Calculated properties

| formula | space group | case | theory | harmonic vibrational heat capacity at T = 298 K using a machine-learning force field (MLFF) [J/(mol K)] | measured |
|---|---|---|---|---|---|
| KIn₂AlF₆ | #148 | - | a learned potential, harmonic, at constant volume, on a structure that the potential relaxed and DFT didn't | 216 | - |
| LiCaLaN₂ | #156 | - | a learned potential, harmonic, at constant volume, on a structure that the potential relaxed and DFT didn't | 105.0 | - |
| TiSiAs | P4/nmm | - | a learned potential, harmonic, at constant volume, on a structure that the potential relaxed and DFT didn't | 66.3 | - |
| Al₇Se₁₀ | #155 | - | a learned potential, harmonic, at constant volume, on a structure that the potential relaxed and DFT didn't | 379 | - |
| Na3AlF6 | R3 | - | a learned potential, harmonic, at constant volume, on a structure that the potential relaxed and DFT didn't | 206 | Na3AlF6 (cryolite, P21/c): heat capacity = 52.465 cal/(mol K) (298 K) |
| ScZnAl | #74 | - | PET-MAD, harmonic, at constant volume, on a structure that the potential relaxed and DFT didn't | 69.0 | - |
| SrCuI₃ | #119 | element: Sr | a learned potential, harmonic, at constant volume, on a structure that the potential relaxed and DFT didn't | 122.5 | - |
| Li5IrGe2 | P-4m2 | - | PET-MAD, harmonic, at constant volume, on a structure that the potential relaxed and DFT didn't | 172.0 | - |
| Li₄Pd₂HF | #187 | - | a learned potential, harmonic, at constant volume, on a structure that the potential relaxed and DFT didn't | 155.2 | - |
| Sc2Ir5GaSi2 | P4/mbm | element: Sc | a learned potential, harmonic, at constant volume, on a structure that the potential relaxed and DFT didn't | 226 | - |
| CrNiRh | #51 | - | PET-OMat, harmonic, at constant volume, on a structure that the potential relaxed and DFT didn't | 70.2 | - |
| RbYTe₂ | #194 | element: Rb | a learned potential, harmonic, at constant volume, on a structure that the potential relaxed and DFT didn't | 97.6 | - |
| sodium cyanamide (Na2CN2) | #139 | - | a learned potential, harmonic, at constant volume, on a structure that the potential relaxed and DFT didn't | 91.5 | - |
| LiAgF3 | Pca21 | - | PET-OMat, harmonic, at constant volume, on a structure that the potential relaxed and DFT didn't | 110.0 | - |
| TlYI₄ | #2 | - | PET-MAD, harmonic, at constant volume, on a structure that the potential relaxed and DFT didn't | 147.6 | - |
| Ba₃CoO₃I₂ | #187 | - | PET-OMat, harmonic, at constant volume, on a structure that the potential relaxed and DFT didn't | 207.9 | - |
| CaAu2Ge2 | I4/mmm | element: Ca | a learned potential, harmonic, at constant volume, on a structure that the potential relaxed and DFT didn't | 120.5 | - |
| RbGd3O4F2 | P21/m | - | a learned potential, harmonic, at constant volume, on a structure that the potential relaxed and DFT didn't | 214 | - |
| Ca₂PbMoO₆ | #146 | - | a learned potential, harmonic, at constant volume, on a structure that the potential relaxed and DFT didn't | 198 | - |
| Cs5Rb2Ni2F11 | I4mm | - | a learned potential, harmonic, at constant volume, on a structure that the potential relaxed and DFT didn't | 464 | - |
| SrMg₄Sn₄ | #123 | element: Sr | a learned potential, harmonic, at constant volume, on a structure that the potential relaxed and DFT didn't | 216.0 | - |
| KNaSO4 | P3 | - | a learned potential, harmonic, at constant volume, on a structure that the potential relaxed and DFT didn't | 123.2 | - |
| Na5C2H3Cl5 | P2/m | - | a learned potential, harmonic, at constant volume, on a structure that the potential relaxed and DFT didn't | 268 | - |
| Ca₄BiTe₂I | #65 | - | a learned potential, harmonic, at constant volume, on a structure that the potential relaxed and DFT didn't | 193.6 | - |